- Hg2AsI [R3m]: MACE-MPA-0 (machine-learned potential) cell volume V (hexagonal axes, 12 atoms) 422.4 Å³, volume per atom 35.20 Å³
- ZrNbMo2Ge2 [P4mm]: DFT-LDA volume of the unit cell 97.24 Å³, number of formula units Z 1
- tungsten manganese carbide (W<sub>3</sub>Mn<sub>2</sub>C) [R32]: DFT (PBE) volume of the conventional unit cell (hexagonal axes, 72 atoms) 931.7 Å³
- Cs<sub>3</sub>Ta(O<sub>2</sub>)<sub>4</sub> [I-42m]: r2SCAN meta-GGA conventional cell volume (Z = 2) 458.4 Å³
- Ta-Ru-Co compound Ta<sub>2</sub>RuCo [P4/mmm]: DFT (PBEsol) volume of the unit cell 58.92 Å³, number of atoms in the cell 4, volume per atom 14.73 Å³
- CaSrNF [R3m]: PET-MAD-S 1.6 (machine-learned potential) unit cell volume (hexagonal axes) 211.2 Å³, number of formula units Z 3
- rubidium lithium iodide (RbLiI<sub>2</sub>) [Immm]: PET-OMat-S (machine-learned potential) cell volume V 660.2 Å³, number of formula units Z 4
- rhombohedral double perovskite Ba<sub>2</sub>BiSbO<sub>6</sub>: r2SCAN meta-GGA cell volume V (hexagonal axes, Z = 3) 471.6 Å³
- Ba-Li-Ag-Zn compound BaLi<sub>2</sub>AgZn [I4mm]: DFT-LDA unit cell volume (10 atoms) 224.4 Å³, volume per atom 22.44 Å³
- ordered Cs<sub>0.5</sub>K<sub>0.5</sub>NaTe [P4mm]: mBEEF volume of the conventional unit cell 229.1 Å³, number of atoms in the cell 6
- Er-Mn-Fe compound Er<sub>2</sub>Mn<sub>17</sub>Fe<sub>4</sub> [I4/mmm]: DFT (PBE) unit-cell volume (46 atoms) 604.0 Å³, volume per atom 13.13 Å³
- platinum cobalt iridium oxide (PtCoIr<sub>2</sub>O<sub>6</sub>) [P2/m]: PBE+U volume of the conventional unit cell 115.1 Å³, number of atoms in the cell 10